Computed values

formula & space group & functional & result \\
\hline
C2H7Cl2MnNO2 & C2/c & r2SCAN+U+rVV10 & magnetic transition temperature from mean-field theory (MFT) 27 K; Θ_CW -28 K; bandwidth of the spin-wave dispersion 2.7 meV; maximum magnon velocity 1.4 km s⁻¹ \\
NaO5V2 & Pmmn & r2SCAN+U & magnetic transition temperature from mean-field theory (MFT) 492 K; Θ_CW 427 K \\
CaCoO8P2 & C2/m & r2SCAN & magnetic transition temperature from mean-field theory (MFT) 126 K; Θ_CW 126 K; bandwidth of the spin-wave dispersion 30 meV \\
Co4InLa8 & C2/m & r2SCAN & magnetic transition temperature from mean-field theory (MFT) 185 K; Θ_CW 185 K \\
La5AuGe2 & I4/mcm & r2SCAN & magnetic transition temperature from mean-field theory (MFT) 32 K; Θ_CW 28 K \\